Crystal  Space group  Case  Functional  Remark  Heat of formation [eV per atom]
La3Ag2Ga4  C2/m  -  PBEsol  -  -0.57
B6 Cd1 H12 N4 O10  Fdd2  -  r2SCAN+rVV10  -  -1.51
Cl6 K1 Li1 Pt1  P312  -  r2SCAN+rVV10  -  -1.38
Al5 Mo1  P321  -  PBEsol  -  -0.24
Cd2SiGeN4  I-4  1 + 1 superlattice  LDA  doubtful: it includes the strain energy of another functional's geometry  -0.74
Cu1 Gd1 Si1  P4/nmm  -  PBEsol  -  -0.66
Ir1 O4 Rb4  C2/m  -  r2SCAN  -  -1.35
C24H18N4  P-1  -  r2SCAN+rVV10  -  0.07
Er2 K2 Pa1 S6  C2/m  -  r2SCAN+rVV10  -  -2.11
Ba1 Ca2 Cd1 Sn1 Zn2  R3m  -  optB88-vdW  -  -0.39
MgCdSc4O2  R-3m  1 + 1 superlattice  SevenNet-l3i5 (machine-learned potential)  -  -1.39
Cu2CdSiS4  Pmn21  -  WC  doubtful: it includes the strain energy of another functional's geometry  -0.54